First-principles data

| compound | symmetry | system | functional | remark | result |
|---|---|---|---|---|---|
| Y2O2(SO4) | C2/c | - | hybrid DFT (HSE06) | - | theoretical bandgap energy 6.97 eV |
| C10H12O2 | P-1, #2 | - | r²SCAN+rVV10 | - | ΔE_hull 311 meV per atom; cohesive energy of the solid 4.68 eV/atom; density ρ 1.25 g cm⁻³ |
| MgTe2Zn | P-4m2, #115 | tellurium-site vacancy (V_Te), Δμ at the growth limit of lowest defect ΔH_f | r²SCAN+rVV10 with HSE06 band edges | further charges may be stable | defect formation energy at the valence band maximum (q = +2) 0.17 eV; defect formation energy at the valence band maximum (q = +1) 1.45 eV; defect formation energy at the valence band maximum (q = 0) 2.49 eV; defect formation energy at the valence band maximum (q = -1) 4.70 eV; defect formation energy at the valence band maximum (q = -2) 6.77 eV; defect formation energy at the valence band maximum (q = -3) 9.95 eV |
| AlBa2ScSe5 | Cmc21, #36 | evaluated at temperature T = 600 K | r²SCAN+rVV10 | - | upper cut-off frequency enclosing 50% of the integrated spectral thermal conductivity κ(ω) 38 cm⁻¹; upper cut-off frequency enclosing 90% of the integrated spectral thermal conductivity κ(ω) 121 cm⁻¹ |
| AuPd2Y8 | C2/m, #12 | - | DFT (r2SCAN) | - | stiffness coefficient c44 29.8 GPa; stiffness coefficient c55 12.2 GPa; stiffness coefficient c66 27.3 GPa; stiffness coefficient c15 -0.2 GPa; stiffness coefficient c25 -1.4 GPa; stiffness coefficient c35 -8.8 GPa |
| FLuO3Se | P21/m, #11 | electron carriers | r²SCAN with spin–orbit coupling | - | (S²σ/τ)_max at T = 300 K 6.2 ×10¹⁰ W/(m K² s); (S²σ/τ)_max at T = 600 K 16 ×10¹⁰ W/(m K² s); (S²σ/τ)_max at T = 900 K 26 ×10¹⁰ W/(m K² s) |
| LaO6RhSr3 | R-3c, #167 | - | DFT (r2SCAN) | - | strontium electric field gradient (V_zz) -6.18 ×10²¹ V/m²; electric field gradient asymmetry η at the strontium nucleus 0.52; absolute value of the nuclear quadrupole coupling constant of strontium 45.6 MHz; highest nuclear quadrupole resonance frequency of strontium 7.43 MHz; lanthanum electric field gradient (V_zz) -38.5 ×10²¹ V/m²; electric field gradient asymmetry η at the lanthanum nucleus 0.00 |
| AcBaN4Tc | P21/m, #11 | - | DFT (r2SCAN) | - | m_h* along b 2.5 m_e; effective mass of holes in a direction inclined at 3° to [101] 4.1 m_e; effective mass of holes in a direction inclined at 14° to [10−1] 18 m_e |
| BLa3O9W | P63, #173 | - | DFT (r2SCAN) | - | electron effective mass in the ab plane 7.7 m_e; electron effective mass along the c axis 3.0 m_e |
| LiPdZr4 | P4/mmm, #123 | - | DFT (PBEsol) | - | second-order elastic constant C33 69.73 GPa; second-order elastic constant C44 60.31 GPa; VRH Poisson's ratio 0.275; speed of sound (longitudinal, polycrystalline) 4.336 km/s; S-wave velocity of the polycrystalline material 2.417 km/s; Debye temperature derived from elastic moduli 295.7 K |
| Au8Sr3 | Immm, #71 | - | DFT (r2SCAN) | - | ΔE_f -0.65 eV/atom |
| O6V2Zr | Cm, #8 | - | r²SCAN+U | - | logarithmic volume derivative of the magnetic moment 0.26; inverse volume compressibility 159 GPa |
| CaLaBr4 | C2/c | - | r²SCAN+rVV10 | - | visible light transmittance of a 10 nm film 82 %; width of the hyperbolic region 0.83 eV; mean ε2 over 800–2500 nm (interband only, no Drude term) 0.76 |
| RhRuZr2 | P4/mmm, #123 | - | DFT (r2SCAN) | - | atomic volume 17.5 Å³ per atom |
| Sn2Se3 | R-3m | - | r²SCAN+rVV10 | - | density ρ 6.055 g cm⁻³; mean nearest-neighbour distance 2.777 Å; cell parameter a 3.980 Å; c-axis lattice parameter 28.45 Å; average distance from the Se site to the atoms in its nearest-neighbour shell 2.835 Å |
| calcite-type ScBO3 | R-3c | Be on B's site | r²SCAN with HSE06 band edges | further charges may be stable | ZPL energy for electron capture by the 0 charge state 4.90 eV; lattice relaxation energy for electron capture by the 0 charge state 1.37 eV; ⟨ħω⟩ (e⁻ capture, initial q = 0) 70 meV; lower bound on the Huang–Rhys factor S for electron capture in charge state 0 19.5; classical CC-diagram barrier to nonradiative electron trapping by a defect of charge 0 2.26 eV; emission peak energy for radiative electron capture in charge state 0 3.52 eV |
| CaSb2O6 (calcium metaantimonate) | P63/mcm, #193 | - | DFT (r2SCAN) | - | bulk elastic modulus 111 GPa |
| Bi2O2Te (bismuth oxytelluride) | I4/mmm, #139 | - | PBEsol+D3 | - | electronic DOS in a window of about ±0.2 eV centered on the Fermi energy 0.068 states/eV per atom |
| HgKS2Tl | P2/c, #13 | - | r²SCAN+rVV10 | - | effective mass of electrons 0.47 m_e |
| Zn2Sn2AsP3 | C2 | O on As's site, in the growth that favours it most | r²SCAN with HSE06 band edges | - | defect formation energy at the valence band maximum (q = +1) 1.26 eV; defect formation energy at the valence band maximum (q = 0) 2.21 eV; defect formation energy at the valence band maximum (q = -1) 2.83 eV; defect formation energy at the valence band maximum (q = -2) 4.55 eV; defect formation energy at the valence band maximum (q = -3) 6.41 eV |
| BNi5Sn | P4/mmm, #123 | - | DFT (r2SCAN) | - | CIELAB lightness 82; CIE a* -2; CIELAB b* 3; chroma C* 4 |
| Ba2F5O8Si2Y3 | Pba2, #32 | hole-type charge carriers | r²SCAN with spin–orbit coupling | The holes are so heavy that they may hop rather than move in bands, which the calculation assumes | thermopower S with 1e+18 carriers/cm³ at 600 K 768 μV K⁻¹; thermopower S with 1e+19 carriers/cm³ at 600 K 570 μV K⁻¹; thermopower S with 1e+20 carriers/cm³ at 600 K 371 μV K⁻¹; thermopower S with 1e+21 carriers/cm³ at 600 K 167 μV K⁻¹ |
| GaLa2Mg | P4/mmm, #123 | - | DFT (r2SCAN) | - | ε_2^inter(0.5 eV) 26; ε_2^inter(0.75 eV) 18; ε_2^inter(1 eV) 36; ε_2^inter(1.25 eV) 42; ε_2^inter(1.5 eV) 34; ε_2^inter(2 eV) 23 |
| Li3NO3SiSr | P-1, #2 | - | DFT (r2SCAN) | - | shear modulus G 46 GPa; tensile modulus 116 GPa |
| Hf12In3Al | P4/mmm | - | DFT (r2SCAN) | - | real part of the dielectric function at 633 nm -8.5; imaginary part of the dielectric constant at a wavelength of 633 nm 25 |
| AsSeCl | C2/m | at 1 GPa | HSE06+D3(BJ) | - | lowest q = 0 optical phonon frequency ν_opt (minus sign if imaginary) 64.18 cm⁻¹ |
| In2SnTe | I-42d, #122 | - | hybrid DFT (HSE06) | - | theoretical lowest direct bandgap 0.22 eV; theoretical band gap including spin-orbit coupling 0.00 eV |
| PRbSe6 | Pca21, #29 | - | BEEF-vdW | - | ΔE_f -0.36 eV/atom |
| GdIrSi3 | I4mm, #107 | - | DFT (PBEsol) | - | atomic volume 16.9 Å³ per atom |
| EuMn2As2 | P-3m1 | - | DFT (r2SCAN) | - | net spin moment 1.40 Bohr magnetons per atom |
| MgBeSn2P4 | I-4 | - | Boltzmann equation in r²SCAN | - | κ_L,max/κ_L,min at 300 K (r2SCAN, BTE) 1.04; smallest principal value of the lattice thermal conductivity tensor at 300 K from the Boltzmann transport equation with r²SCAN 20.14 W/m-K; mean phonon Γ/ω (r2SCAN, 300 K) 0.5 %; Tr(κ_L)/3 at 300 K from DFT (r2SCAN) and the Boltzmann transport equation 20.63 W/m-K |
| CeNi2B2C (cerium nickel borocarbide) | I4/mmm, #139 | - | DFT (r2SCAN) | - | net spin moment 0.09 Bohr magnetons per atom |